Calculated properties

Within DFT-LDA, BaPPt<sub>2</sub> (space group I4<sub>1</sub>/amd, no. 141) is found to have a volume of the unit cell of 403.3 Å³ and a number of atoms in the cell of 16.

B1 yttrium monosulphide was studied in r2SCAN+D4, where its volume of the unit cell (8 atoms) equals 167.2 Å³.

FePdSb (space group P4/nmm) was studied in DFT (r2SCAN), where its volume of the unit cell (6 atoms) equals 102.5 Å³ and its volume per atom equals 17.08 Å³.

Within DFT (r2SCAN), CuIn<sub>2</sub>Te<sub>4</sub>Tl (space group I-4, no. 82) is found to have a volume of the unit cell of 583.5 Å³, a number of formula units Z of 2 and a volume per atom of 36.47 Å³.

Within hybrid DFT (HSE06), CLu<sub>4</sub>O<sub>3</sub> (space group Pm-3m, no. 221) is found to have a volume of the unit cell (8 atoms) of 106.8 Å³ and a volume per atom of 13.35 Å³.

InMgSc<sub>3</sub> (space group Cmcm, no. 63) was studied in DFT (r2SCAN), where its volume of the unit cell (Z = 4) equals 461.2 Å³.

Within DFT (r2SCAN), NbPt<sub>2</sub> (space group Immm, no. 71) is found to have a volume of the unit cell of 95.04 Å³ and a number of formula units Z of 2.

RbNi4Sb2 (space group R-3m) was studied in DFT (r2SCAN), where its volume of the unit cell (hexagonal axes) equals 415.4 Å³ and its number of atoms in the cell equals 21.

La2Sc2Ge2C (space group I4/mmm) was studied in DFT (r2SCAN), where its volume of the unit cell (14 atoms) equals 323.4 Å³.

Within r2SCAN+rVV10, Br<sub>7</sub>Cs<sub>2</sub>KMg<sub>2</sub> (space group I4/mmm, no. 139) is found to have a volume of the unit cell of 789.1 Å³ and a number of formula units Z of 2.

Within PET-OMAD-S (machine-learned potential), Pd<sub>2</sub>SrZr (space group P4/mmm, no. 123) is found to have a volume of the unit cell (Z = 1) of 85.27 Å³.

Within DFT (r2SCAN), Al<sub>2</sub>CuLiO<sub>4</sub> (space group P-3m1, no. 164) is found to have a volume of the unit cell of 71.44 Å³, a number of formula units Z of 1 and a volume per atom of 8.930 Å³.

Within DFT (r2SCAN), silver orthothiophosphate (space group Pmn2<sub>1</sub>, no. 31) is found to have a volume of the unit cell of 343.5 Å³ and a number of atoms in the cell of 16.

Within DFT (r2SCAN), O<sub>5</sub>Sc<sub>2</sub>Zn<sub>2</sub> (space group Pca2<sub>1</sub>, no. 29) is found to have a volume of the unit cell (Z = 8) of 827.3 Å³ and a volume per atom of 11.49 Å³.

Within HSEsol, AgAl<sub>15</sub>Ni<sub>2</sub>Ti<sub>3</sub> (space group Cm, no. 8) is found to have a volume of the unit cell (Z = 2) of 647.8 Å³.

Cs2OsO2F4 (space group C2/m) was studied in DFT (PBEsol), where its volume of the unit cell (18 atoms) equals 334.4 Å³.

Within HISS, Nb3Fe (space group Fm-3m) (remark: doubtful: a missing or small moment may come from starting with too little spin, or none) is found to have a volume of the unit cell (Z = 4) of 252.9 Å³.

As<sub>5</sub>GaIn<sub>4</sub> (space group I-4, no. 82) was studied in DFT (r2SCAN), where its volume of the unit cell equals 544.9 Å³ and its number of atoms in the cell equals 20.

Bi<sub>2</sub>NaPb<sub>2</sub>Rb (space group P3m1, no. 156) was studied in DFT (r2SCAN), where its volume of the unit cell (6 atoms) equals 230.1 Å³.

BrS (space group Aea2, no. 41) was studied in DFT-LDA (remark: doubtful: it relaxed to a cell whose proportions differ from the given one's by over 8%), where its volume of the unit cell equals 390.5 Å³ and its number of formula units Z equals 8.

Within DFT (r2SCAN), GaIr<sub>2</sub>Ta (space group P4/mmm, no. 123) is found to have a volume of the unit cell (4 atoms) of 59.16 Å³.

CaPd<sub>5</sub> (space group P6/mmm, no. 191) was studied in DFT (r2SCAN), where its volume of the unit cell (6 atoms) equals 107.3 Å³.

Within DFT-LDA, Nb2PtS4Se2 (space group P3m1) is found to have a volume of the unit cell (9 atoms) of 170.4 Å³.

post-aragonite calcium carbonate was studied in PET-MAD-S 1.6 (machine-learned potential), where its volume of the unit cell (Z = 2) equals 105.6 Å³.

Within DFT (r2SCAN), Cr<sub>2</sub>Rh<sub>3</sub> (space group I4/mmm, no. 139) is found to have a volume of the unit cell of 128.4 Å³, a number of formula units Z of 2 and a volume per atom of 12.84 Å³.

Cu<sub>3</sub>O<sub>8</sub>Ta<sub>2</sub> (space group P-1, no. 2) was studied in DFT (r2SCAN), where its volume of the unit cell (Z = 1) equals 150.0 Å³ and its volume per atom equals 11.54 Å³.

Within DFT (r2SCAN), Nb2MoCN2 (space group No. 38) is found to have a volume of the unit cell (12 atoms) of 136.9 Å³.

half-Heusler yttrium platinum antimonide was studied in revTPSS, where its volume of the unit cell equals 280.6 Å³ and its number of atoms in the cell equals 12.

AlS<sub>3</sub>Sr<sub>2</sub> (space group C2, no. 5) was studied in DFT (r2SCAN), where its volume of the unit cell (24 atoms) equals 653.0 Å³ and its volume per atom equals 27.21 Å³.

Within r2SCAN+rVV10, Mo<sub>2</sub>Re<sub>2</sub>S<sub>3</sub>Te<sub>5</sub> (space group P3m1, no. 156) (remark: doubtful) is found to have a volume of the unit cell of 270.9 Å³ and a number of formula units Z of 1.

Within DFT-LDA, Bi<sub>2</sub>BrISe<sub>2</sub> (space group Pm, no. 6) is found to have a volume of the unit cell (6 atoms) of 190.5 Å³.

Within DFT (PBEsol), GeSe<sub>2</sub>Sn (space group R-3m, no. 166) is found to have a volume of the unit cell (hexagonal axes, 12 atoms) of 286.1 Å³ and a volume per atom of 23.84 Å³.